| compound | space group | theory | remark | result |
|---|---|---|---|---|
| HfFeGa2 | Pnma, No. 62 | r2SCAN | - | density of states at the Fermi energy including spin-orbit interaction 0.45 per eV per atom |
| Ga3Al2PAs4 | R3m | PET-MAD-S 1.6 (machine-learned potential) | - | lowest zone-center optical phonon frequency (negative if imaginary) 46.69 cm-1 |
| KLiVCl6 | C2, No. 5 | r²SCAN+U+rVV10 | - | V–Cl nearest-neighbor distance 2.31 angstrom; Li–Cl nearest-neighbor distance 2.47 angstrom; K–Cl nearest-neighbor distance 3.07 angstrom |
| Sr3Ca3As4P2 | P-62m, No. 189 | r²SCAN+rVV10 and r²SCAN | signs depend on the cell's orientation | piezoelectric stress coefficient e11 -0.15 C/m2 |
| Yb2RuH6 | Fm-3m, No. 225 | HSE06 | - | calculated minimum vertical gap between the valence and conduction bands 1.65 eV; calculated band gap in the presence of spin-orbit coupling 1.07 eV; calculated minimum vertical band gap in the presence of SOC 1.07 eV |
| Y2TaRu5B2 | P4/mbm | r2SCAN | - | per-atom electron population of the occupied B(2p) states 2.4; barycentre of the filled part of the B 2p band referenced to the Fermi energy -3.60 eV |
| SrCaTi2O6 | I-42m, No. 121 | MACE-MPA-0 (machine-learned potential) | - | formation enthalpy -3.3 eV atom⁻¹ |
| Cs5V2Cl12 | P-1 | r²SCAN+U+rVV10 | - | spin polarization P of the electric current 100 % |
| Cd2SnGeP4 | I-4, No. 82 | r2SCAN | - | LTC in the direction of easiest heat flow at 300 K from the phonon Boltzmann equation at the r2SCAN level 13.96 W/(m K); κL(isotopically pure)/κL(natural) − 1 (r2SCAN, 300 K) 4.4 % |
| TbNiGa2 | Cmcm, No. 63 | r2SCAN | - | root-mean-square displacement of Tb along one axis at 0 K 0.034 angstrom; root-mean-square displacement of Ni along one axis at 0 K 0.043 angstrom; root-mean-square displacement of Ga along one axis at 0 K 0.043 angstrom |
| FeScF6 | Fm-3m, No. 225 | HSE06 | - | calculated minimum vertical gap between the valence and conduction bands 5.71 eV |
| Ba3SrMg2Si4O14 | Cm, No. 8 | r2SCAN | - | √⟨u_a²⟩ of Mg at 298 K 0.074 angstrom; rms displacement u_rms of Mg along [010] at T = 298 K 0.076 angstrom; r.m.s. amplitude of thermal vibration of Mg along the c-axis at T = 298 K 0.086 angstrom; √⟨u_a²⟩ of Si at 298 K 0.072 angstrom; rms displacement u_rms of Si along [010] at T = 298 K 0.072 angstrom; r.m.s. amplitude of thermal vibration of Si along the c-axis at T = 298 K 0.070 angstrom |